First-principles data

## MgIn2Se4 [I-4]
HSE06 hybrid DFT results
magnetic moment: 0.00 μB per formula unit

## Ti$_6$IrIn [Pm$\bar{3}$, #200]
r2SCAN meta-GGA results
net magnetic moment: 0.00 μB per formula unit

## Fe4RhCo3 [P4/mmm]
r2SCAN meta-GGA results
total spin moment: 18.89 μB/formula unit

## Cu$_2$In$_2$TeS$_3$ [C2, #5]
r2SCAN+rVV10 results
magnetic moment: 0.00 μB per formula unit

## Ca$_2$LaGa$_3$ZrSi$_2$O$_{14}$ [C2, #5]
HSE06 hybrid DFT results
net moment: 0.00 μB/formula unit

## Pt$_{31}$ZrS$_{32}$ [Imm2, #44]
r2SCAN meta-GGA results
total magnetization: 0.00 μB per formula unit

## Zr3Co3Zn2Hg [Amm2]
r2SCAN meta-GGA results
remark: another spin order may be lower
total spin moment per formula unit: 1.28 μB

## Rb$_2$V$_2$CrO$_7$ [P$\bar{4}$2$_1$m, #113]
PBE+U results
remark: another spin order may be lower
total spin moment per formula unit: 4.00 μB

## MgGaAsS [R3m, #160]
r2SCAN+rVV10 results
magnetic moment: 0.00 μB/formula unit

## TlPb$_2$BiTe$_4$ [Cmmm, #65]
r2SCAN+rVV10 results
net moment per formula unit: 0.00 μB

## YTiSbO$_6$ [P312, #149]
r2SCAN+rVV10 results
net magnetic moment: 0.00 μB/formula unit

## NbOs$_3$ [Pm$\bar{3}$m, #221]
r2SCAN meta-GGA results
net moment per formula unit: 0.00 μB